First-principles data

BiTa₇O₁₉ [P-6c2, no. 188], boron interstitial defect (Bᵢ) by r2SCAN, against HSE06's band edges → distance of the deepest charge transition level from the closer band edge 0.49 eV
Zn4Te3Se [P-43m], Sb on Te's site by r2SCAN+rVV10, against HSE06's band edges → distance of the deepest charge transition level from the closer band edge 0.50 eV, energy of the defect's acceptor level (E_VBM = 0) 0.50 eV
Y₃ScO₆ [R-3, no. 148], oxygen-on-scandium antisite (O_Sc) by r2SCAN, against HSE06's band edges → distance of the deepest charge transition level from the closer band edge 2.21 eV